Computed values

r2SCAN+rVV10 gives HfNi<sub>4</sub>As<sub>4</sub> (Pm) a unit cell volume of 1038 Å³ and a number of atoms in the cell of 72.
DFT (PBEsol) predicts that Na2SeO4 (Fddd) has a unit cell volume (Z = 8) of 783.1 Å³ and a volume per atom of 13.98 Å³.
r2SCAN+rVV10 predicts that (NO<sub>2</sub>)MoOF<sub>5</sub> (Cm) has a conventional cell volume (Z = 2) of 253.2 Å³.
DFT (r2SCAN) predicts that Pb3V2O8 (P21/c) has a volume of the conventional unit cell of 403.5 Å³ and a number of formula units Z of 2.